| Formula | Symmetry | Case | Theory | Remark | Calculated band-gap energy [eV] | experimental value |
|---|---|---|---|---|---|---|
| tetragonal Ti3Ru2Fe | P4/mmm | - | r²SCAN | - | 0.0 | - |
| triclinic NaSr2InI2Br4 | P1 | external pressure of 2 GPa | DD-r2SCANH | - | 4.6 | - |
| orthorhombic SrCaAuAl(110) | Amm2 | 6.2 Å thick film | r²SCAN | - | 0.0 | - |
| tetragonal V2MoWO10 | P-4 | - | HISS | not the ground state | 3.9 | - |
| rhombohedral MgZn6Te7 | R3m | +0.75% (11-20) biaxial strain | HSE | - | 2.2 | - |
| orthorhombic SrSnO3 | Pnma | - | r²SCAN | - | 2.6 | band gap = 3.93 eV |
| Fe(TeO3)F | P21/c | - | HSE | - | 3.6 | - |
| monoclinic Cs3Ac2US6 | C2/m | - | HSE | - | 1.2 | - |